{"formula": "Au1 Y1 Zn1", "sg": "Pnma", "xc": "r2SCAN", "energy above the convex hull [meV per atom]": 0.0, "cohesion energy [eV atom⁻¹]": 3.75, "DOS at the Fermi level [per eV per atom]": 0.61, "bare Sommerfeld coefficient [mJ/(mol K²)]": 4.29, "volumetric mass density [g/cm³]": 9.58, "formation energy with SOC [eV atom⁻¹]": -0.782}
{"formula": "Fe1 Ir12 Mn3", "sg": "P4/mmm", "xc": "r2SCAN", "energy above the convex hull [meV per atom]": 25, "cohesion energy [eV atom⁻¹]": 6.43, "DOS at the Fermi level [per eV per atom]": 0.89, "bare Sommerfeld coefficient [mJ/(mol K²)]": 33.8, "volumetric mass density [g/cm³]": 18.87, "formation energy with SOC [eV atom⁻¹]": -0.203}
{"formula": "Ag5 Ge2 Te7", "sg": "C2", "xc": "r2SCAN+rVV10", "energy above the convex hull [meV per atom]": 14, "cohesion energy [eV atom⁻¹]": 3.01, "DOS at the Fermi level [per eV per atom]": 0.40, "bare Sommerfeld coefficient [mJ/(mol K²)]": 13.2, "volumetric mass density [g/cm³]": 6.13, "formation energy with SOC [eV atom⁻¹]": -0.049}
{"formula": "Bi4 Cu2 La1 O12 Sr3", "sg": "P1", "xc": "r2SCAN+U+rVV10", "energy above the convex hull [meV per atom]": 64, "DOS at the Fermi level [per eV per atom]": 0.10, "bare Sommerfeld coefficient [mJ/(mol K²)]": 5.1, "volumetric mass density [g/cm³]": 7.49, "formation energy with SOC [eV atom⁻¹]": -1.949}
{"formula": "Ga1 Ir5 Nb4", "sg": "Pmmm", "xc": "r2SCAN", "energy above the convex hull [meV per atom]": 69, "cohesion energy [eV atom⁻¹]": 6.97, "DOS at the Fermi level [per eV per atom]": 0.67, "bare Sommerfeld coefficient [mJ/(mol K²)]": 15.7, "volumetric mass density [g/cm³]": 14.98, "formation energy with SOC [eV atom⁻¹]": -0.546}
{"formula": "Sc4AsP2", "sg": "Cmcm", "xc": "r2SCAN", "energy above the convex hull [meV per atom]": 29, "cohesion energy [eV atom⁻¹]": 5.12, "DOS at the Fermi level [per eV per atom]": 0.47, "bare Sommerfeld coefficient [mJ/(mol K²)]": 7.84, "volumetric mass density [g/cm³]": 3.73}
{"formula": "Eu6 I1 O12", "sg": "R-3", "xc": "r2SCAN", "energy above the convex hull [meV per atom]": 0.0, "cohesion energy [eV atom⁻¹]": 5.21, "DOS at the Fermi level [per eV per atom]": 0.56, "bare Sommerfeld coefficient [mJ/(mol K²)]": 25.3, "volumetric mass density [g/cm³]": 7.32, "formation energy with SOC [eV atom⁻¹]": -2.675}
{"formula": "Fe1 Ge2 In3 La3", "sg": "P-62m", "xc": "r2SCAN", "energy above the convex hull [meV per atom]": 66, "cohesion energy [eV atom⁻¹]": 4.13, "DOS at the Fermi level [per eV per atom]": 0.38, "bare Sommerfeld coefficient [mJ/(mol K²)]": 8.19, "volumetric mass density [g/cm³]": 7.16}
{"formula": "ZrNb3Al2C2", "sg": "P3m1", "xc": "r2SCAN", "energy above the convex hull [meV per atom]": 40, "cohesion energy [eV atom⁻¹]": 6.55, "DOS at the Fermi level [per eV per atom]": 0.40, "bare Sommerfeld coefficient [mJ/(mol K²)]": 7.52, "volumetric mass density [g/cm³]": 6.13}
{"formula": "Au2 Ba1 Si1 Sn1", "sg": "P4/nmm", "xc": "r2SCAN", "energy above the convex hull [meV per atom]": 21, "cohesion energy [eV atom⁻¹]": 3.93, "DOS at the Fermi level [per eV per atom]": 0.39, "bare Sommerfeld coefficient [mJ/(mol K²)]": 4.55, "volumetric mass density [g/cm³]": 9.54, "formation energy with SOC [eV atom⁻¹]": -0.581}
{"formula": "As1 Hf2 Ni1 P1", "sg": "P63/mmc", "xc": "r2SCAN", "energy above the convex hull [meV per atom]": 57, "cohesion energy [eV atom⁻¹]": 5.83, "DOS at the Fermi level [per eV per atom]": 0.16, "bare Sommerfeld coefficient [mJ/(mol K²)]": 1.90, "volumetric mass density [g/cm³]": 10.62, "formation energy with SOC [eV atom⁻¹]": -1.097}
{"formula": "Au1 Fe1 Mn2 N1", "sg": "P4/mmm", "xc": "r2SCAN", "energy above the convex hull [meV per atom]": 27, "cohesion energy [eV atom⁻¹]": 4.22, "DOS at the Fermi level [per eV per atom]": 0.32, "bare Sommerfeld coefficient [mJ/(mol K²)]": 3.75, "volumetric mass density [g/cm³]": 10.01, "formation energy with SOC [eV atom⁻¹]": -0.370}
{"formula": "Mg5Au6In", "sg": "Immm", "xc": "r2SCAN", "energy above the convex hull [meV per atom]": 6, "cohesion energy [eV atom⁻¹]": 3.17, "DOS at the Fermi level [per eV per atom]": 0.25, "bare Sommerfeld coefficient [mJ/(mol K²)]": 7.1, "volumetric mass density [g/cm³]": 10.98, "formation energy with SOC [eV atom⁻¹]": -0.556}
{"formula": "La2Ag3", "sg": "I4/mmm", "xc": "r2SCAN", "energy above the convex hull [meV per atom]": 47, "cohesion energy [eV atom⁻¹]": 3.53, "DOS at the Fermi level [per eV per atom]": 0.76, "bare Sommerfeld coefficient [mJ/(mol K²)]": 8.90, "volumetric mass density [g/cm³]": 7.83}
{"formula": "Cu6AlGe", "sg": "Pmm2", "xc": "r2SCAN", "energy above the convex hull [meV per atom]": 16, "cohesion energy [eV atom⁻¹]": 3.94, "DOS at the Fermi level [per eV per atom]": 0.28, "bare Sommerfeld coefficient [mJ/(mol K²)]": 5.28, "volumetric mass density [g/cm³]": 8.18}
{"formula": "VMnNiIr", "sg": "Pmmm", "xc": "r2SCAN", "energy above the convex hull [meV per atom]": 56, "cohesion energy [eV atom⁻¹]": 5.31, "DOS at the Fermi level [per eV per atom]": 0.74, "bare Sommerfeld coefficient [mJ/(mol K²)]": 7.00, "volumetric mass density [g/cm³]": 11.6, "formation energy with SOC [eV atom⁻¹]": -0.391}
{"formula": "Sc2InAl", "sg": "Cmmm", "xc": "r2SCAN", "energy above the convex hull [meV per atom]": 22, "cohesion energy [eV atom⁻¹]": 4.01, "DOS at the Fermi level [per eV per atom]": 0.54, "bare Sommerfeld coefficient [mJ/(mol K²)]": 5.08, "volumetric mass density [g/cm³]": 4.62}
{"formula": "Ca1 Pt2 Sc1 Zr1", "sg": "I-4m2", "xc": "r2SCAN", "energy above the convex hull [meV per atom]": 53, "cohesion energy [eV atom⁻¹]": 5.63, "DOS at the Fermi level [per eV per atom]": 0.76, "bare Sommerfeld coefficient [mJ/(mol K²)]": 8.90, "volumetric mass density [g/cm³]": 8.26, "formation energy with SOC [eV atom⁻¹]": -0.991}
{"formula": "In1 Pd4 Pt2", "sg": "C2/m", "xc": "r2SCAN", "energy above the convex hull [meV per atom]": 0.0, "cohesion energy [eV atom⁻¹]": 4.61, "DOS at the Fermi level [per eV per atom]": 0.81, "bare Sommerfeld coefficient [mJ/(mol K²)]": 13.37, "volumetric mass density [g/cm³]": 14.19, "formation energy with SOC [eV atom⁻¹]": -0.302}
{"formula": "Ag1 Ga1 Y1", "sg": "C2/m", "xc": "r2SCAN", "energy above the convex hull [meV per atom]": 29, "cohesion energy [eV atom⁻¹]": 3.82, "DOS at the Fermi level [per eV per atom]": 0.43, "bare Sommerfeld coefficient [mJ/(mol K²)]": 3.06, "volumetric mass density [g/cm³]": 7.02}
{"formula": "P1 Sc5 Sn3", "sg": "P63/mcm", "xc": "r2SCAN", "energy above the convex hull [meV per atom]": 0.0, "cohesion energy [eV atom⁻¹]": 4.68, "DOS at the Fermi level [per eV per atom]": 0.37, "bare Sommerfeld coefficient [mJ/(mol K²)]": 7.92, "volumetric mass density [g/cm³]": 5.14, "formation energy with SOC [eV atom⁻¹]": -0.979}
{"formula": "Co1 Mn1 P1", "sg": "Pnma", "xc": "r2SCAN", "energy above the convex hull [meV per atom]": 0.0, "cohesion energy [eV atom⁻¹]": 4.42, "DOS at the Fermi level [per eV per atom]": 0.29, "bare Sommerfeld coefficient [mJ/(mol K²)]": 2.04, "volumetric mass density [g/cm³]": 7.10}
{"formula": "Ni1 Pt2 Sn1", "sg": "P4/mmm", "xc": "r2SCAN", "energy above the convex hull [meV per atom]": 20, "cohesion energy [eV atom⁻¹]": 5.17, "DOS at the Fermi level [per eV per atom]": 0.25, "bare Sommerfeld coefficient [mJ/(mol K²)]": 2.36, "volumetric mass density [g/cm³]": 15.52, "formation energy with SOC [eV atom⁻¹]": -0.322}
{"formula": "O1 Pd1 Sc2 Y1", "sg": "P4/mmm", "xc": "r2SCAN", "energy above the convex hull [meV per atom]": 113, "cohesion energy [eV atom⁻¹]": 5.41, "DOS at the Fermi level [per eV per atom]": 0.97, "bare Sommerfeld coefficient [mJ/(mol K²)]": 11.45, "volumetric mass density [g/cm³]": 5.63}
{"formula": "Ru2 Y3 Zn1", "sg": "P4/mmm", "xc": "r2SCAN", "energy above the convex hull [meV per atom]": 2, "cohesion energy [eV atom⁻¹]": 4.78, "DOS at the Fermi level [per eV per atom]": 0.64, "bare Sommerfeld coefficient [mJ/(mol K²)]": 9.06, "volumetric mass density [g/cm³]": 7.16}
{"formula": "Cu1 Pd9 Sb2", "sg": "P4/mmm", "xc": "r2SCAN", "energy above the convex hull [meV per atom]": 36, "cohesion energy [eV atom⁻¹]": 4.11, "DOS at the Fermi level [per eV per atom]": 0.59, "bare Sommerfeld coefficient [mJ/(mol K²)]": 16.8, "volumetric mass density [g/cm³]": 11.26, "formation energy with SOC [eV atom⁻¹]": -0.279}
{"formula": "Mn1 P1 Rh1", "sg": "Pnma", "xc": "r2SCAN", "energy above the convex hull [meV per atom]": 0.0, "cohesion energy [eV atom⁻¹]": 4.77, "DOS at the Fermi level [per eV per atom]": 0.36, "bare Sommerfeld coefficient [mJ/(mol K²)]": 2.58, "volumetric mass density [g/cm³]": 7.82}
{"formula": "B1 Ni2 Pd1", "sg": "Cmcm", "xc": "r2SCAN", "energy above the convex hull [meV per atom]": 49, "cohesion energy [eV atom⁻¹]": 5.10, "DOS at the Fermi level [per eV per atom]": 0.59, "bare Sommerfeld coefficient [mJ/(mol K²)]": 5.60, "volumetric mass density [g/cm³]": 9.49}
{"formula": "Fr3 Mo1 S4", "sg": "Pmmn", "xc": "r2SCAN+rVV10", "energy above the convex hull [meV per atom]": 0.0, "DOS at the Fermi level [per eV per atom]": 0.40, "bare Sommerfeld coefficient [mJ/(mol K²)]": 7.52, "volumetric mass density [g/cm³]": 5.16, "formation energy with SOC [eV atom⁻¹]": -1.173}
{"formula": "Au4 Pd4 Sc1", "sg": "I4/mmm", "xc": "r2SCAN", "energy above the convex hull [meV per atom]": 7, "cohesion energy [eV atom⁻¹]": 4.25, "DOS at the Fermi level [per eV per atom]": 0.33, "bare Sommerfeld coefficient [mJ/(mol K²)]": 7.11, "volumetric mass density [g/cm³]": 14.17, "formation energy with SOC [eV atom⁻¹]": -0.470}
{"formula": "Cr2 Rh1", "sg": "Fd-3m", "xc": "r2SCAN", "energy above the convex hull [meV per atom]": 248, "cohesion energy [eV atom⁻¹]": 3.99, "DOS at the Fermi level [per eV per atom]": 0.64, "bare Sommerfeld coefficient [mJ/(mol K²)]": 4.50, "volumetric mass density [g/cm³]": 9.44}
{"formula": "Cu2 Rh7 Y3", "sg": "R-3m", "xc": "r2SCAN", "energy above the convex hull [meV per atom]": 6, "cohesion energy [eV atom⁻¹]": 5.43, "DOS at the Fermi level [per eV per atom]": 0.59, "bare Sommerfeld coefficient [mJ/(mol K²)]": 16.7, "volumetric mass density [g/cm³]": 9.24}